Calculated properties

formula; space group; case; theory; remark; result
Y6PtP2S3; C2/m; -; DFT-r2SCAN; -; "CIELAB lightness L* 55; CIELAB a* 12; b* value -2; chroma in the CIE L*a*b* colour space 12"
CaLaRu2Sn2; P4mm; +4.5% biaxial strain in the (001) plane, other dimensions held; r2SCAN+SOC; -; "density of states within about 0.2 eV of the Fermi energy 0.559 states/eV per atom; E_strain 57.97 meV per atom; average in-plane stress (tensile positive) 7.690 GPa"
Ba2VH6; Fm-3m; -; r2SCAN shifted to the HSE06 gap; -; "absorption threshold for vertical transitions at α = 10 μm⁻¹ 3.51 eV; α_dir(589 nm) 0.00 per μm; limiting efficiency of a 0.5-micrometre-thick solar cell based on the direct absorption spectrum 2.5 %"
Mg4Cd4Te3SSe4; P1; -; PET-OMat-S (machine-learned potential); -; formation energy per atom -0.7 eV per atom
monoclinic ZrO2; P21/c; La_Zr-C_O complex; DFT-r2SCAN; "the host may rearrange around C_O–La_Zr(+5); C_O–La_Zr(+5) may not be converged"; charge-state transition level (+3/+5) referenced to the VBM 1.78 eV
diamond-cubic Ge; Fd-3m; Sb_Ge-S_Ge complex; DFT-HSE06; at or just beyond a band edge in HSE06; "charge-state transition level (-1/+1) referenced to the VBM 0.75 eV; charge-state transition level (-1/+1) under the CBM 0.00 eV"
a-Zr0.7La0.3O1.345N0.336; -; -; DFT-r2SCAN; a learned potential made the glass; low-frequency dielectric constant 26.4
Ba2MgBi2; Cmc21; -; HSE06 + SOC; -; "a-axis electrical conductivity per relaxation time σ/τ of the undoped material at 300 K 9.2e-05 ×10¹⁸ per Ω m s; a-axis electrical conductivity per relaxation time σ/τ of the undoped material at 600 K 0.032 ×10¹⁸ per Ω m s; a-axis electrical conductivity per relaxation time σ/τ of the undoped material at 900 K 0.33 ×10¹⁸ per Ω m s; ratio of b-axis electrical conductivity to relaxation time at 300 K without doping 7.7e-05 ×10¹⁸ per Ω m s; ratio of b-axis electrical conductivity to relaxation time at 600 K without doping 0.018 ×10¹⁸ per Ω m s; ratio of b-axis electrical conductivity to relaxation time at 900 K without doping 0.14 ×10¹⁸ per Ω m s"
Sr6MgRu2O12; C2/m; temperature: 600 K; DFT-r2SCAN; -; "phonon thermal conductivity (κph) 1.9 W/m·K; κ_lat without phonon-isotope scattering 1.9 W/m·K; κ_lat (grain size 100 nm) 1.7 W/m·K; lattice contribution to the thermal diffusivity 0.67 mm²/s; volumetric heat capacity at constant volume 2.84 MJ/(m³ K); heat-capacity-weighted anharmonic linewidth-to-frequency ratio in percent 7.0"
rutile TiO2; -; F diffusing interstitially, singly negative; RPA+ on HSE06's orbitals; "In r2SCAN a form with the displaced host atom further from the guest, or the host further rearranged, lies up to 0.2 eV below the lowest compact form; this method missed its lab check"; migration barrier along [0 0 1] 0.25 eV
SrMgPdGa; R3m; -; DFT-r2SCAN; -; "electric field gradient Vzz at Sr -7.85 ×10²¹ V/m²; strontium electric field gradient (EFG) asymmetry parameter 0.00; abs(CQ) for Sr 57.9 MHz; maximum strontium nuclear quadrupole resonance (NQR) frequency 9.65 MHz; electric field gradient Vzz at Mg 3.46 ×10²¹ V/m²; magnesium electric field gradient (EFG) asymmetry parameter 0.00"
(100)-oriented In2AlSb3 surface; Pmmn; 5.0 Å thin film; DFT-HSE06; doubtful: it includes the strain energy of another functional's geometry; surface energy γ 0.3 J m-2